{"formula": "AuGa₄Rh", "sg": "Imma, orthorhombic", "xc": "DFT (r2SCAN)", "energy above the ground-state hull [meV per atom]": 33, "cohesion energy [eV atom⁻¹]": 3.74, "DOS at the Fermi level [per eV per atom]": 0.35, "γ_bare [mJ/(mol K²)]": 4.86, "volumetric mass density [g/cm^3]": 9.05, "E_form (SOC) [eV atom⁻¹]": -0.378}
{"formula": "Y₃Zn₃Zr₂", "sg": "Immm, orthorhombic", "xc": "DFT (r2SCAN)", "energy above the ground-state hull [meV per atom]": 34, "cohesion energy [eV atom⁻¹]": 3.77, "DOS at the Fermi level [per eV per atom]": 0.71, "γ_bare [mJ/(mol K²)]": 13.28, "volumetric mass density [g/cm^3]": 5.89}
{"formula": "SbTe", "sg": "P-3m1", "xc": "r2SCAN+rVV10, quasi-harmonic to first order, at constant pressure, with the electrons' part, if any", "r2SCAN isobaric heat capacity at 300 K [J/(mol K)]": 49.8}
{"formula": "chalcopyrite CdP₂Si", "xc": "DFT (r2SCAN)", "coefficient of linear expansion at 300 K averaged over the three principal axes [×10⁻⁶ K⁻¹]": 4.668, "overall Grueneisen parameter (T = 300 K)": 0.706, "heat capacity at constant pressure (300 K) [J/(mol K)]": 85.20, "entropy at 298.15 K [J/(mol K)]": 105.24, "observed": "linear thermal expansion coefficient 11 10⁻⁶/K (along a, 300 to 570 K), standard entropy 122.2 J/(mol K)"}
{"formula": "Ga₃SnSr₂", "sg": "Fmmm, orthorhombic", "xc": "DFT (r2SCAN)", "energy above the ground-state hull [meV per atom]": 0.0, "cohesion energy [eV atom⁻¹]": 3.19, "DOS at the Fermi level [per eV per atom]": 0.23, "γ_bare [mJ/(mol K²)]": 3.30, "volumetric mass density [g/cm^3]": 5.12, "E_form (SOC) [eV atom⁻¹]": -0.630}
{"formula": "NSbTi₃", "sg": "C2/m, monoclinic", "xc": "DFT (r2SCAN)", "energy above the ground-state hull [meV per atom]": 102, "cohesion energy [eV atom⁻¹]": 5.30, "DOS at the Fermi level [per eV per atom]": 0.56, "γ_bare [mJ/(mol K²)]": 6.60, "volumetric mass density [g/cm^3]": 6.12, "E_form (SOC) [eV atom⁻¹]": -1.025}
{"formula": "an amorphous solid of 7.7% H, 50.2% N, 42.1% Si by atoms, at 2.9 g/cm³", "xc": "r2SCAN+rVV10", "remark": "a learned potential made the glass", "phonon entropy S_ph (T = 300 K) [k_B per atom]": 1.185, "zero-point vibrational energy (ZPVE) [meV per atom]": 119}
{"formula": "CuGeIr₃Ru₂Ti₃", "sg": "R3m, rhombohedral", "case": "element: Ge", "xc": "a learned potential, harmonic, on a structure that the potential relaxed and DFT didn't", "ω_upper/ω_lower of the lowest phonon gap (MLIP, 1 if none)": 1.09, "zero-point energy from a machine-learned potential [meV per atom]": 36.6, "harmonic lattice entropy at 298 K from ML force field phonons [J/(mol K)]": 293, "MLIP-predicted mean germanium phonon frequency [1/cm]": 190, "rms displacement of Ge along one axis at 298 K from a machine-learned potential [Å]": 0.062}
{"formula": "MoAl5", "sg": "Amm2", "xc": "PBEsol+DMFT", "γ_el [mJ/(mol K²)]": 6.612}
{"formula": "AuGa₂PdZr₂", "sg": "P3m1, trigonal", "case": "P3m1 order with 50% unlike pairs", "xc": "PBEsol+DMFT", "γ_el [mJ/(mol K²)]": 7.944}
{"formula": "AuBa₂Ge₃Pd₄", "sg": "P4̄m2, tetragonal", "xc": "DFT (r2SCAN)", "energy above the ground-state hull [meV per atom]": 86, "cohesion energy [eV atom⁻¹]": 4.19, "DOS at the Fermi level [per eV per atom]": 0.49, "γ_bare [mJ/(mol K²)]": 11.6, "volumetric mass density [g/cm^3]": 8.65, "E_form (SOC) [eV atom⁻¹]": -0.631}
{"formula": "SrCaMnRuO6", "sg": "P21", "xc": "r2SCAN+U", "energy above the ground-state hull [meV per atom]": 19, "DOS at the Fermi level [per eV per atom]": 0.09, "γ_bare [mJ/(mol K²)]": 2.2, "volumetric mass density [g/cm^3]": 5.44}